{"compound": "zinc(II) chloride", "space_group": "P-3m1", "method": "HSE06+D3", "frequency of the strongest Raman line in HSE06 [cm⁻¹]": 266, "scattering efficiency of the strongest Raman line above 50 cm⁻¹ in HSE06 [10⁻⁹ per cm and steradian]": 199.3, "scattering efficiency of all the Raman lines above 50 cm⁻¹, longitudinal ones aside, in HSE06 [10⁻⁹ per cm and steradian]": 235.1, "share of the strongest Raman line in the spectrum's area, in HSE06 [%]": 85, "highest vibration at Γ, without the longitudinal shift, in HSE06 [cm⁻¹]": 266}